Calculated properties

Q: What does r2SCAN shifted to the HSE06 gap give for Lu3BiO3 [C2/m, No. 12]?
A: The refractive index at 589 nm (along b) is 2.67, the refractive index at 589 nm (at 15° from a) is 3.01 and the refractive index at 589 nm (at 43° from c) is 3.41.

Q: What does r2SCAN shifted to the HSE06 gap give for FrAgGeO3 [C2/m]?
A: The refractive index at 589 nm (at 19° from a) is 1.73, the refractive index at 589 nm (at 12° from c) is 1.81 and the refractive index at 589 nm (along b) is 1.86.

Q: What does r2SCAN shifted to the HSE06 gap give for KAlTi2O6 [C2/c, No. 15]?
A: The refractive index at 589 nm (at 33° from c) is 1.81, the refractive index at 589 nm (along b) is 1.86 and the refractive index at 589 nm (at 55° from a) is 1.88.

Task: estimate the r2SCAN shifted to the HSE06 gap result for Zn4BeS5 [I-4m2, No. 119].
Answer: refractive index at 589 nm (across c) 2.35 and refractive index at 589 nm (along c) 2.36

Task: estimate the r2SCAN+rVV10 shifted to the HSE06 gap result for C10H20O2 [P2_1, No. 4].
Answer: refractive index at 589 nm (along a) 1.58, refractive index at 589 nm (along b) 1.59 and refractive index at 589 nm (perpendicular to the ab plane) 1.60

Q: What does r2SCAN shifted to the HSE06 gap give for BaTe3O7 [P21/c]?
A: The refractive index at 589 nm (at 47° from a) is 2.06, the refractive index at 589 nm (along b) is 2.09 and the refractive index at 589 nm (at 16° from c) is 2.17.

Task: estimate the r2SCAN+rVV10 shifted to the HSE06 gap result for Rb3Ge2Cl7 [I4/mmm].
Answer: refractive index at 589 nm (across c) 2.37 and refractive index at 589 nm (along c) 2.09

Task: estimate the r2SCAN shifted to the HSE06 gap result for K2C2O4·H2O [C2/c, No. 15].
Answer: refractive index at 589 nm (at 36° from c) 1.47, refractive index at 589 nm (along b) 1.55 and refractive index at 589 nm (at 16° from a) 1.61